Calculated properties

formula & symmetry & functional & result \\
\hline
NbMnRuIr & F$\bar{4}$3m & r2SCAN meta-GGA & conventional cell volume (16 atoms) 240.8 Å³ \\
Ni$_{2}$AlSi$_{2}$ & P$\bar{3}$m1 & r2SCAN meta-GGA & unit cell volume 62.55 Å³; number of formula units Z 1 \\
LaYV$_{2}$O$_{8}$ & I$\bar{4}$m2 & GGA-PBEsol & volume of the unit cell 336.8 Å³; number of atoms in the cell 24; volume per atom 14.03 Å³ \\
Sn$_{2}$GeSi$_{5}$ & P1 & GGA-PBEsol & volume of the unit cell 377.8 Å³; number of formula units Z 2 \\
HfNH & F$\bar{4}$3m & r2SCAN meta-GGA & unit-cell volume 120.5 Å³; number of formula units Z 4 \\
In$_{2}$GaAsSb$_{2}$ & Pmn2$_{1}$ & DFT-LDA & cell volume V (12 atoms) 355.5 Å³; volume per atom 29.62 Å³ \\
HfV$_{2}$TaC$_{4}$ & Pmm2 & PET-OMAD-S (machine-learned potential) & volume of the conventional unit cell 81.53 Å³; number of atoms in the cell 8; volume per atom 10.19 Å³ \\
Hg$_{5}$S$_{3}$Se$_{2}$ & Cm & Stillinger-Weber (force field) & unit cell volume 525.6 Å³; number of formula units Z 2 \\
Na$_{3}$Sn & Pm$\bar{3}$m & r2SCAN meta-GGA & unit-cell volume (Z = 1) 114.7 Å³ \\
FeGa$_{3}$O$_{6}$ & P$\bar{6}$m2 & PBE0 & unit-cell volume 103.1 Å³; number of formula units Z 1 \\
Sn$_{4}$SeTe$_{3}$ & R$\bar{3}$m & GGA-PBEsol & cell volume (hexagonal axes) 729.8 Å³; number of atoms in the cell 24 \\
LiHfRhSn & F$\bar{4}$3m & GGA-PBEsol & conventional cell volume (16 atoms) 257.7 Å³; volume per atom 16.11 Å³ \\